{"compound": "NaBa4Sb3O12", "space_group": "Im-3m, no. 229", "system": "Sb-on-Na antisite (Sb(Na))", "method": "r2SCAN with HSE06 band edges", "remark": "further charges may be stable", "(4+/2+) thermodynamic transition level above the valence band edge [eV]": 1.74, "(4+/2+) thermodynamic transition level below the conduction band edge [eV]": 1.85}
{"compound": "ilmenite-type TiSnO3", "system": "H interstitial defect (H(i))", "method": "HSE06", "(+/0) thermodynamic transition level above the valence band edge [eV]": 1.28, "(+/0) thermodynamic transition level below the conduction band edge [eV]": 0.61, "(0/−) thermodynamic transition level above the valence band edge [eV]": 1.70, "(0/−) thermodynamic transition level below the conduction band edge [eV]": 0.19}
{"compound": "AlN", "system": "S atom occupying a N lattice site (S(N))", "method": "r2SCAN", "(+/0) thermodynamic transition level above the valence band edge [eV]": 4.65}
{"compound": "InAsS3", "space_group": "Cmc2_1, no. 36", "system": "N atom occupying a S lattice site (N(S)), at (0, 0.08, 0.34), Wyckoff 4a", "method": "HSE06", "remark": "further charges may be stable", "(+/−) thermodynamic transition level above the valence band edge [eV]": 0.08, "(+/−) thermodynamic transition level below the conduction band edge [eV]": 1.42}
{"compound": "MgZnSeS", "space_group": "P3m1, no. 156", "system": "Se-on-S antisite (Se(S))", "method": "r2SCAN with HSE06 band edges", "remark": "Its formation energy is below zero at every Fermi level, so either the crystal takes up this defect in bulk, or a competing phase that would limit it isn't listed", "(+/0) thermodynamic transition level above the valence band edge [eV]": 0.01, "(+/0) thermodynamic transition level below the conduction band edge [eV]": 2.85}
{"compound": "CuInHfS4", "space_group": "Imma, no. 74", "system": "In vacancy (V(In))", "method": "HSE06", "remark": "further charges may be stable", "(+/−) thermodynamic transition level above the valence band edge [eV]": 0.56, "(+/−) thermodynamic transition level below the conduction band edge [eV]": 0.74, "(−/3−) thermodynamic transition level above the valence band edge [eV]": 0.60, "(−/3−) thermodynamic transition level below the conduction band edge [eV]": 0.70}
{"compound": "alpha-Al2O3", "space_group": "R-3c", "system": "La on Al's site next to Si on Al's site", "method": "r2SCAN", "(3+/2+) thermodynamic transition level above the valence band edge [eV]": -0.50, "(2+/+) thermodynamic transition level above the valence band edge [eV]": -0.08, "(+/−) thermodynamic transition level above the valence band edge [eV]": 6.16}
{"compound": "Y2(CN2)3", "space_group": "R-3c, no. 167", "system": "Cu interstitial defect (Cu(i))", "method": "HSE06", "(2+/+) thermodynamic transition level above the valence band edge [eV]": 0.18, "(2+/+) thermodynamic transition level below the conduction band edge [eV]": 5.05, "(+/−) thermodynamic transition level above the valence band edge [eV]": 3.83, "(+/−) thermodynamic transition level below the conduction band edge [eV]": 1.39}
{"compound": "alpha-quartz SiO2", "system": "C–Hf defect pair (C(O)–Hf(Si))", "method": "r2SCAN", "remark": "C_O–Hf_Si(+2) may not be converged; C_O–Hf_Si(+1) may not be converged; the host may rearrange around C_O–Hf_Si(+1); the host may rearrange around C_O–Hf_Si(+2)", "(2+/+) thermodynamic transition level above the valence band edge [eV]": 1.55}
{"compound": "C", "space_group": "Fd-3m", "system": "Ir on C's site", "method": "HSE06", "(+/0) thermodynamic transition level above the valence band edge [eV]": 3.19, "(+/0) thermodynamic transition level below the conduction band edge [eV]": 2.12, "(0/−) thermodynamic transition level above the valence band edge [eV]": 4.30, "(0/−) thermodynamic transition level below the conduction band edge [eV]": 1.01}
{"compound": "LaNbO4", "space_group": "I41/a", "system": "interstitial O", "method": "HSE06", "(2+/+) thermodynamic transition level above the valence band edge [eV]": 0.93, "(2+/+) thermodynamic transition level below the conduction band edge [eV]": 4.84, "(+/0) thermodynamic transition level above the valence band edge [eV]": 1.03, "(+/0) thermodynamic transition level below the conduction band edge [eV]": 4.74, "(0/2−) thermodynamic transition level above the valence band edge [eV]": 2.63, "(0/2−) thermodynamic transition level below the conduction band edge [eV]": 3.15}
{"compound": "Y3Cu3Sb4", "space_group": "I-43d", "system": "Mg on Cu's site", "method": "HSE06", "(+/0) thermodynamic transition level above the valence band edge [eV]": 0.63, "(+/0) thermodynamic transition level below the conduction band edge [eV]": 0.00}
{"compound": "Mg2SnGeN4", "space_group": "Pmn2_1, no. 31", "system": "Li atom occupying a Mg lattice site (Li(Mg))", "method": "HSE06", "remark": "further charges may be stable", "(0/−) thermodynamic transition level above the valence band edge [eV]": 0.89, "(0/−) thermodynamic transition level below the conduction band edge [eV]": 1.84}
{"compound": "Ca6HfO8", "space_group": "Fm-3m, no. 225", "system": "Li atom occupying a Ca lattice site (Li(Ca))", "method": "DD-RSH-CAM", "remark": "further charges may be stable", "(+/0) thermodynamic transition level above the valence band edge [eV]": 1.67, "(+/0) thermodynamic transition level below the conduction band edge [eV]": 6.11, "(0/−) thermodynamic transition level above the valence band edge [eV]": 2.12, "(0/−) thermodynamic transition level below the conduction band edge [eV]": 5.65}
{"compound": "Ba3Al3As5", "space_group": "R-3c, no. 167", "system": "interstitial As (As(i))", "method": "r2SCAN+rVV10 with HSE06 band edges", "(−/3−) thermodynamic transition level above the valence band edge [eV]": 1.82, "(−/3−) thermodynamic transition level below the conduction band edge [eV]": 0.13}
{"compound": "wurtzite-derived Mg2SbN3", "system": "W atom occupying a Sb lattice site (W(Sb))", "method": "DD-RSH-CAM", "remark": "further charges may be stable", "(+/0) thermodynamic transition level above the valence band edge [eV]": 3.14, "(+/0) thermodynamic transition level below the conduction band edge [eV]": 0.19}
{"compound": "NaDySe2", "space_group": "R-3m", "system": "Mg on Na's site", "method": "r2SCAN+rVV10 with HSE06 band edges", "remark": "4f levels left out", "(+/0) thermodynamic transition level above the valence band edge [eV]": 2.58, "(+/0) thermodynamic transition level below the conduction band edge [eV]": 0.04}
{"compound": "ZrF4", "space_group": "P2_1/c, no. 14", "system": "S atom occupying a F lattice site (S(F)), reduced coordinates (0.14, 0.66, 0.52), position 4e", "method": "r2SCAN with HSE06 band edges", "remark": "further charges may be stable", "(3+/2+) thermodynamic transition level above the valence band edge [eV]": 3.06, "(3+/2+) thermodynamic transition level below the conduction band edge [eV]": 4.79, "(2+/+) thermodynamic transition level above the valence band edge [eV]": 3.22, "(2+/+) thermodynamic transition level below the conduction band edge [eV]": 4.62, "(+/0) thermodynamic transition level above the valence band edge [eV]": 3.60, "(+/0) thermodynamic transition level below the conduction band edge [eV]": 4.25}
{"compound": "La2O2(SO4)", "space_group": "C2/c, no. 15", "system": "interstitial O (O(i))", "method": "r2SCAN with HSE06 band edges", "(2+/+) thermodynamic transition level above the valence band edge [eV]": 0.99, "(2+/+) thermodynamic transition level below the conduction band edge [eV]": 5.81, "(+/0) thermodynamic transition level above the valence band edge [eV]": 1.01, "(+/0) thermodynamic transition level below the conduction band edge [eV]": 5.78, "(0/−) thermodynamic transition level above the valence band edge [eV]": 3.23, "(0/−) thermodynamic transition level below the conduction band edge [eV]": 3.56}
{"compound": "Dy2O3", "space_group": "Ia-3", "system": "P on Dy's site, site 24d at 0.28 0 0.25", "method": "r2SCAN with HSE06 band edges", "remark": "further charges may be stable; 4f levels left out", "(2+/0) thermodynamic transition level above the valence band edge [eV]": 3.68, "(2+/0) thermodynamic transition level below the conduction band edge [eV]": 1.80}
{"compound": "Cu2In2Se3S", "space_group": "C2, no. 5", "system": "In-on-Cu antisite (In(Cu))", "method": "r2SCAN with HSE06 band edges", "remark": "further charges may be stable", "(2+/+) thermodynamic transition level above the valence band edge [eV]": 0.85, "(2+/+) thermodynamic transition level below the conduction band edge [eV]": 0.03, "(+/0) thermodynamic transition level above the valence band edge [eV]": 0.87, "(+/0) thermodynamic transition level below the conduction band edge [eV]": 0.01}
{"compound": "ordered Ba0.8Sr0.2O", "space_group": "I4/m, no. 87", "system": "Li atom occupying a Sr lattice site (Li(Sr))", "method": "r2SCAN with HSE06 band edges", "(+/−) thermodynamic transition level above the valence band edge [eV]": 0.59, "(+/−) thermodynamic transition level below the conduction band edge [eV]": 2.90}
{"compound": "ZrAuIn", "space_group": "F-43m, no. 216", "system": "Zr vacancy (V(Zr))", "method": "HSE06", "(−/2−) thermodynamic transition level above the valence band edge [eV]": 0.53, "(−/2−) thermodynamic transition level below the conduction band edge [eV]": 0.15, "(2−/3−) thermodynamic transition level above the valence band edge [eV]": 0.61, "(2−/3−) thermodynamic transition level below the conduction band edge [eV]": 0.07}
{"compound": "Si2ON2", "space_group": "Cmc2_1, no. 36", "system": "Ru atom occupying a Si lattice site (Ru(Si))", "method": "HSE06", "(+/0) thermodynamic transition level above the valence band edge [eV]": 1.41, "(+/0) thermodynamic transition level below the conduction band edge [eV]": 5.18, "(0/−) thermodynamic transition level above the valence band edge [eV]": 3.53, "(0/−) thermodynamic transition level below the conduction band edge [eV]": 3.06, "(3−/4−) thermodynamic transition level above the valence band edge [eV]": 6.32, "(3−/4−) thermodynamic transition level below the conduction band edge [eV]": 0.26}
{"compound": "BaBe2Si2O7", "space_group": "Pmn21", "system": "O vacancy, site 4b at 0.13 0.73 0.86", "method": "HSE06", "(2+/0) thermodynamic transition level above the valence band edge [eV]": 3.64, "(2+/0) thermodynamic transition level below the conduction band edge [eV]": 4.00}
{"compound": "KSi2P3", "space_group": "C2/c, no. 15", "system": "Ba atom occupying a K lattice site (Ba(K)), Wyck. 8f, x/a = 0.17, y/b = 0.44, z/c = 0.43", "method": "r2SCAN with HSE06 band edges", "remark": "further charges may be stable", "(+/0) thermodynamic transition level above the valence band edge [eV]": 1.64, "(+/0) thermodynamic transition level below the conduction band edge [eV]": 0.04}
{"compound": "AgInS2", "space_group": "Pna21", "system": "interstitial Ag", "method": "HSE06", "(+/0) thermodynamic transition level above the valence band edge [eV]": 1.58, "(+/0) thermodynamic transition level below the conduction band edge [eV]": 0.02}
{"compound": "AgZn2GaSe4", "space_group": "I-42m, no. 121", "system": "Al atom occupying a Zn lattice site (Al(Zn))", "method": "r2SCAN with HSE06 band edges", "(+/0) thermodynamic transition level above the valence band edge [eV]": 1.82, "(+/0) thermodynamic transition level below the conduction band edge [eV]": 0.02}
{"compound": "Mg2GeSe4", "space_group": "Pnma, no. 62", "system": "Ge vacancy (V(Ge))", "method": "r2SCAN with HSE06 band edges", "remark": "further charges may be stable", "(2+/+) thermodynamic transition level above the valence band edge [eV]": 0.90, "(2+/+) thermodynamic transition level below the conduction band edge [eV]": 1.52, "(+/0) thermodynamic transition level above the valence band edge [eV]": 1.28, "(+/0) thermodynamic transition level below the conduction band edge [eV]": 1.15}
{"compound": "LiGaSi2O6", "space_group": "C2/c, no. 15", "system": "N atom occupying an O lattice site (N(O)), Wyck. 8f, x/a = 0.11, y/b = 0.42, z/c = 0.14", "method": "r2SCAN with HSE06 band edges", "remark": "The perfect crystal gains by a distortion that a defect or a carrier set off in another calculation, so it is probably unstable at 0 K, and these numbers are for the undistorted form", "(+/0) thermodynamic transition level above the valence band edge [eV]": 1.06, "(+/0) thermodynamic transition level below the conduction band edge [eV]": 5.46, "(0/−) thermodynamic transition level above the valence band edge [eV]": 2.71, "(0/−) thermodynamic transition level below the conduction band edge [eV]": 3.81}
{"compound": "SiAsTe3", "space_group": "R-3", "system": "N on Te's site", "method": "HSE06", "(0/−) thermodynamic transition level above the valence band edge [eV]": 0.00, "(0/−) thermodynamic transition level below the conduction band edge [eV]": 1.03}
{"compound": "Li7TaO6", "space_group": "R3, no. 146", "system": "Ta-on-Li antisite (Ta(Li)), at (0, 0, 0), Wyckoff 3a", "method": "HSE06", "(4+/3+) thermodynamic transition level above the valence band edge [eV]": 3.25, "(4+/3+) thermodynamic transition level below the conduction band edge [eV]": 2.85, "(3+/2+) thermodynamic transition level above the valence band edge [eV]": 3.70, "(3+/2+) thermodynamic transition level below the conduction band edge [eV]": 2.40, "(2+/+) thermodynamic transition level above the valence band edge [eV]": 4.17, "(2+/+) thermodynamic transition level below the conduction band edge [eV]": 1.93}